{"compound": "Pd3Ga7", "space_group": "Im-3m", "method": "DFT (r2SCAN)", "volume of the unit cell (40 atoms) [Å³]": 677.4, "volume per atom [Å³]": 16.93}
{"compound": "VSiC2", "space_group": "P3m1", "method": "DFT (r2SCAN)", "unit-cell volume [Å³]": 87.13, "number of atoms in the cell": 8, "volume per atom [Å³]": 10.89}
{"compound": "elpasolite InAgCs2Cl6", "method": "DFT (PBEsol)", "conventional cell volume [Å³]": 1119, "number of atoms in the cell": 40}
{"compound": "cubic copper germanide (Cu2Ge)", "space_group": "Fm-3m, cubic", "method": "DFT (r2SCAN)", "unit cell volume (12 atoms) [Å³]": 177.5, "volume per atom [Å³]": 14.79}